1. WMoSe2S2 (P3m1): r2SCAN+rVV10 bandgap pressure coefficient αP -20.9 meV/GPa, calculated hydrostatic deformation potential of the gap (dE_g/dlnV) 0.84 eV, calculated direct band gap deformation potential ∂Eg,dir/∂ln V -1.94 eV, inverse volume compressibility 40.1 GPa
2. Cl5Cs2IrO (Cmcm): r2SCAN+rVV10 bandgap pressure coefficient αP -31.5 meV/GPa, calculated hydrostatic deformation potential of the gap (dE_g/dlnV) 0.60 eV, calculated direct band gap deformation potential ∂Eg,dir/∂ln V 0.60 eV, relative change in magnetic moment per unit volumetric strain, (dM/M)/(dV/V) 0.07, inverse volume compressibility 19.0 GPa
3. Au3C6KN6Ni (P312): DFT-r2SCAN bandgap pressure coefficient αP -342 meV/GPa, calculated hydrostatic deformation potential of the gap (dE_g/dlnV) 6.24 eV, calculated direct band gap deformation potential ∂Eg,dir/∂ln V 6.24 eV, relative change in magnetic moment per unit volumetric strain, (dM/M)/(dV/V) 0.03, inverse volume compressibility 18.2 GPa
4. Cs2PtSe2 (Immm): r2SCAN+rVV10 bandgap pressure coefficient αP 2.6 meV/GPa, calculated hydrostatic deformation potential of the gap (dE_g/dlnV) -0.08 eV, calculated direct band gap deformation potential ∂Eg,dir/∂ln V -1.38 eV, inverse volume compressibility 31.4 GPa
5. L-LiO8Ta3: DFT-r2SCAN bandgap pressure coefficient αP 13.9 meV/GPa, calculated hydrostatic deformation potential of the gap (dE_g/dlnV) -1.66 eV, calculated direct band gap deformation potential ∂Eg,dir/∂ln V -1.82 eV, inverse volume compressibility 120 GPa
6. AlAsO4 (Cmmm): DFT-r2SCAN bandgap pressure coefficient αP 36.3 meV/GPa, calculated hydrostatic deformation potential of the gap (dE_g/dlnV) -8.20 eV, calculated direct band gap deformation potential ∂Eg,dir/∂ln V -8.20 eV, inverse volume compressibility 226 GPa; vs observed: AlAsO4 (trigonal, P3121): bulk modulus = 36 GPa
7. Ca3O12Ti5 (C2/c): r2SCAN+U bandgap pressure coefficient αP -16.5 meV/GPa, calculated hydrostatic deformation potential of the gap (dE_g/dlnV) 2.03 eV, calculated direct band gap deformation potential ∂Eg,dir/∂ln V 2.09 eV, relative change in magnetic moment per unit volumetric strain, (dM/M)/(dV/V) 0.17, inverse volume compressibility 123 GPa
8. H4Rb2Zn (Pnma): DFT-r2SCAN bandgap pressure coefficient αP 92.4 meV/GPa, calculated hydrostatic deformation potential of the gap (dE_g/dlnV) -1.57 eV, calculated direct band gap deformation potential ∂Eg,dir/∂ln V -0.70 eV, inverse volume compressibility 17.0 GPa
9. BaSrAuBi (F-43m): r2SCAN+rVV10 bandgap pressure coefficient αP -28.1 meV/GPa, calculated hydrostatic deformation potential of the gap (dE_g/dlnV) 1.06 eV, calculated direct band gap deformation potential ∂Eg,dir/∂ln V 0.81 eV, inverse volume compressibility 37.7 GPa
10. Ni5O4(AsO4)2 (C2): r2SCAN+U bandgap pressure coefficient αP -0.3 meV/GPa, calculated hydrostatic deformation potential of the gap (dE_g/dlnV) 0.03 eV, calculated direct band gap deformation potential ∂Eg,dir/∂ln V -0.11 eV, relative change in magnetic moment per unit volumetric strain, (dM/M)/(dV/V) 0.71, inverse volume compressibility 111 GPa
11. Li4NbO12Ta3 (R3): DFT-r2SCAN bandgap pressure coefficient αP 19.9 meV/GPa, calculated hydrostatic deformation potential of the gap (dE_g/dlnV) -2.55 eV, inverse volume compressibility 128 GPa
12. rhombohedral CoLa2MnO6: r2SCAN+U bandgap pressure coefficient αP 2.2 meV/GPa, calculated hydrostatic deformation potential of the gap (dE_g/dlnV) -0.38 eV, calculated direct band gap deformation potential ∂Eg,dir/∂ln V -0.70 eV, relative change in magnetic moment per unit volumetric strain, (dM/M)/(dV/V) 0.21, inverse volume compressibility 174 GPa
13. C6H4AgNO2 (P2_1/c): r2SCAN+rVV10 bandgap pressure coefficient αP -161 meV/GPa, calculated hydrostatic deformation potential of the gap (dE_g/dlnV) 3.04 eV, calculated direct band gap deformation potential ∂Eg,dir/∂ln V 3.00 eV, inverse volume compressibility 19.0 GPa
14. MgZnNiTi3O9 (P3): r2SCAN+U bandgap pressure coefficient αP -4.1 meV/GPa, calculated hydrostatic deformation potential of the gap (dE_g/dlnV) 0.78 eV, calculated direct band gap deformation potential ∂Eg,dir/∂ln V 0.77 eV, relative change in magnetic moment per unit volumetric strain, (dM/M)/(dV/V) 0.01, inverse volume compressibility 189 GPa
15. La2O6VZn (P2_1/c): r2SCAN+U bandgap pressure coefficient αP -8.8 meV/GPa, calculated hydrostatic deformation potential of the gap (dE_g/dlnV) 1.41 eV, calculated direct band gap deformation potential ∂Eg,dir/∂ln V 1.46 eV, relative change in magnetic moment per unit volumetric strain, (dM/M)/(dV/V) 0.43, inverse volume compressibility 161 GPa
16. HfMn2O8W (Cmmm): r2SCAN+U bandgap pressure coefficient αP -49.3 meV/GPa, calculated hydrostatic deformation potential of the gap (dE_g/dlnV) 6.91 eV, calculated direct band gap deformation potential ∂Eg,dir/∂ln V 6.91 eV, relative change in magnetic moment per unit volumetric strain, (dM/M)/(dV/V) 0.27, inverse volume compressibility 140 GPa